{"compound": "monoclinic Bi3Se4Br", "space_group": "#12", "system": "for T = 300 K", "method": "r2SCAN+rVV10", "cubic forces at classical thermal displacements percent of harmonic": 18, "four phonon percent of heat carrying phonons scattering": 12, "tunnelling percent of conductivity": 15}
{"compound": "orthorhombic CuIrSiS4 (101)", "space_group": "#74", "system": "outermost layer half a plane of Si, subsurface Cu", "method": "r2SCAN", "surface energy [J/m²]": 0.9}
{"compound": "hafnium aluminum oxynitride glass (Al/(Hf+Al) = 0.45, N/(N+O) = 0.5)", "method": "r2SCAN+rVV10", "remark": "a learned potential made the glass", "Cahill-Pohl minimum thermal conductivity at 300 K [W/(m K)]": 1.0, "Cahill-Pohl minimum thermal conductivity at high temperature [W/(m K)]": 1.2, "longitudinal speed of sound [km/s]": 5.50, "transverse speed of sound [km/s]": 2.95}
{"compound": "monoclinic Mg2CdZnO4", "space_group": "#8", "method": "r2SCAN", "electron effective mass [electron masses]": 0.28}
{"compound": "P63/mmc Cr2AlC(10-10) on C2/c Ba2ZnO3(010)", "method": "r2SCAN+rVV10", "remark": "this method failed a lab check: work of separation", "work of separation [J/m²]": 1.30}
{"compound": "orthorhombic BaYAgSe3", "space_group": "#63", "method": "r2SCAN and r2SCAN+rVV10", "highest polar longitudinal frequency [cm-1]": 214}
{"compound": "tetragonal NbFeNiSi2", "space_group": "#119", "system": "lattice fixed to that of ZrFeNiSi2", "method": "optPBE-vdW", "density of states within about 0.2 eV of the Fermi level [states/eV per atom]": 0.698}
{"compound": "zinc-blende CdTe", "space_group": "F-43m", "system": "Na on Cd's site next to P on Te's site", "method": "HSE06", "remark": "the host may rearrange around Na_Cd–P_Te(+2); the host may rearrange around Na_Cd–P_Te(0); a lower state of Na_Cd–P_Te(0) may be missing", "transition level above valence band (+2/0) [eV]": 0.11, "transition level below conduction band (+2/0) [eV]": 1.40}
{"compound": "monoclinic Fe8Ni (10-1)", "space_group": "#12", "method": "r2SCAN", "work function [eV]": 3.9}
{"compound": "TlBi(SeO4)2", "space_group": "R-3", "method": "r2SCAN", "electron effective mass [electron masses]": 0.88}
{"compound": "tetragonal BaIrInGe", "space_group": "#129", "method": "r2SCAN", "field gradient Vzz (Ba) [×10²¹ V/m²]": -13.0, "field gradient's asymmetry (Ba)": 0.00, "quadrupole coupling size (Ba) [MHz]": 74.2, "highest NQR line (Ba) [MHz]": 37.1, "field gradient Vzz (In) [×10²¹ V/m²]": 1.31, "field gradient's asymmetry (In)": 0.00}
{"compound": "monoclinic Ga2Si2S5O", "space_group": "#8", "method": "SevenNet-l3i5 (machine-learned potential)", "remark": "without LO-TO splitting", "highest zone-center phonon [cm⁻¹]": 675}
{"compound": "orthorhombic ScTaW2C4", "space_group": "#58", "method": "r2SCAN", "bulk modulus [GPa]": 323}
{"compound": "cubic ScSb(100)/rhombohedral B6P(10-11) stack", "method": "r2SCAN+rVV10", "shortest distance across [Å]": 2.33, "interface dipole [eV]": -1.32}
{"compound": "monoclinic Cu2Nb8O21", "space_group": "#12", "system": "electrons in the conduction band", "method": "r2SCAN + SOC", "remark": "The undoped crystal's own electrons and holes change the coefficient by 10 μV/K or more up to 10¹⁹ per cm³ at 900 K, and the second set's often at heavier doping and lower temperature too. Those values hang on the gap, and on giving electrons and holes the same relaxation time. r2SCAN usually makes a gap too narrow. HSE06 gives these bands a gap of 2.09 eV", "Seebeck coefficient at 900 K (doping 1e+18 per cm³) [μV/K]": -408, "Seebeck coefficient at 900 K (doping 1e+19 per cm³) [μV/K]": -520, "Seebeck coefficient at 900 K (doping 1e+20 per cm³) [μV/K]": -359, "Seebeck coefficient at 900 K (doping 1e+21 per cm³) [μV/K]": -163}
{"compound": "tetragonal K5La4Si4O16F", "space_group": "#82", "method": "r2SCAN", "rms displacement along one axis at 0 K (K) [Å]": 0.055, "rms displacement along one axis at 0 K (La) [Å]": 0.033, "rms displacement along one axis at 0 K (Si) [Å]": 0.042, "rms displacement along one axis at 0 K (O) [Å]": 0.060, "rms displacement along one axis at 0 K (F) [Å]": 0.069}
{"compound": "Ca3Zn3Al2", "space_group": "Pnma", "method": "r2SCAN", "states at the Fermi level [per eV per atom]": 0.57}
{"compound": "tetragonal Ag2Sn2Ge3P6", "space_group": "#121", "system": "temperature: 300", "method": "Boltzmann equation in PET-MAD, on a structure that the potential relaxed and DFT didn't", "share of the lattice thermal conductivity that is tunnelling between modes at 300 K by the Boltzmann equation in a learned potential [%]": 22.13, "share of the heat-carrying phonons' scattering that is by four-phonon collisions at 300 K by the Boltzmann equation in a learned potential [%]": 16.9, "free path beyond which half of the heat is carried at 300 K by the Boltzmann equation in a learned potential [nm]": 14.2, "lattice thermal conductivity along a at 300 K by the Boltzmann equation in a learned potential [W/(m K)]": 0.84, "lattice thermal conductivity along b at 300 K by the Boltzmann equation in a learned potential [W/(m K)]": 0.84, "lattice thermal conductivity along c at 300 K by the Boltzmann equation in a learned potential [W/(m K)]": 0.76}
{"compound": "tetragonal YAuOTe", "space_group": "#129", "method": "r2SCAN", "electron mass (in the ab plane) [m_e]": 0.61, "electron mass (along c) [m_e]": 0.53}
{"compound": "triclinic Tl2CuI2F2", "space_group": "#2", "method": "r2SCAN+U+rVV10", "energy above hull [meV/atom]": 42, "density [g/cm³]": 7.06, "formation energy with spin-orbit coupling [eV/atom]": -1.144}
{"compound": "M-fergusonite PrNbO4(110)/scheelite-type CaZnF4(101) stack", "method": "r2SCAN+rVV10", "work of separation [J/m²]": 2.19, "shortest distance across [Å]": 2.37, "interface dipole [eV]": -0.480}
{"compound": "hcp V", "space_group": "P63/mmc", "system": "(11-21) surface", "method": "r2SCAN", "remark": "perhaps lowered by a distortion", "surface energy [J/m²]": 1.8, "lab value": "V (bcc, Im-3m): mean surface energy = 2.5 J/m²"}
{"compound": "trigonal Be3Hg2ZnTe6", "space_group": "#156", "method": "PBEsol", "electron effective mass [electron masses]": 0.08}
{"compound": "monoclinic Ga5Al3P8", "space_group": "#8", "system": "neutral Ga vacancy (V_Ga) (site 1 of 5), periodic cell with 32 atoms", "method": "LDA", "remark": "doubtful: the moment doesn't fit the electron count, so bands are partly filled on this k-mesh", "net spin moment of the cell [μB]": 0.776, "largest spin moment on one atom [μB]": 0.156}
{"compound": "tetragonal ScGeNbO6", "space_group": "#102", "method": "r2SCAN", "largest shear thickness coupling k2 [%]": 3.7, "largest clamped film e31f [C/m²]": 1.17, "largest harvesting figure [GPa]": 5.2}
{"compound": "orthorhombic Zn2GeAs4 (001)", "space_group": "#62", "system": "outermost layer 2 As, subsurface 2 Zn", "method": "r2SCAN", "outer atoms move out from slab middle (As) [Å]": 0.20}
{"compound": "monoclinic NH4NiGa2(PO4)3·2H2O", "space_group": "#15", "method": "HSE06", "calculated band gap [eV]": 6.0}
{"compound": "Ca2AuGe", "space_group": "P21/m", "method": "r2SCAN", "elastic constant (C11) [GPa]": 89.2, "elastic constant (C12) [GPa]": 35.6, "elastic constant (C13) [GPa]": 33.6, "elastic constant (C22) [GPa]": 102, "elastic constant (C23) [GPa]": 31.7, "elastic constant (C33) [GPa]": 70.4}
{"compound": "tetragonal Ni3CuZn4", "space_group": "#139", "method": "r2SCAN", "unscreened plasma energy of free electrons [eV]": 6.60, "least unscreened plasma energy over polarisations [eV]": 5.87, "lowest plasmon [eV]": 11.58, "plasmonic quality −ε1/ε2 at 633 nm": 0.60, "sunlight absorbed by an opaque piece [%]": 35, "daylight through a 10 nm film [%]": 36}
{"compound": "orthorhombic K2BeSe2", "space_group": "#72", "method": "r2SCAN", "electrons' distance to the next band at their edge [eV]": 1.00, "holes' least distance to the next band, among the states near their edge [eV]": 0.22, "hole mass in the lightest direction [mₑ]": 0.89, "hole mass in the heaviest direction [mₑ]": 13.54, "distance from the holes' edge to the other spin's [eV]": 0.00, "holes' distance to the next band at their edge [eV]": 0.39}
{"compound": "rhombohedral InGeTe3", "space_group": "#148", "system": "Te-site O (O_Te)", "method": "r2SCAN+rVV10 with HSE06 band edges", "transition level above valence band (0/-2) [eV]": 1.13, "transition level below conduction band (0/-2) [eV]": 0.02}
{"compound": "orthorhombic AgPS", "space_group": "#62", "method": "PBEsol", "bulk modulus [GPa]": 67}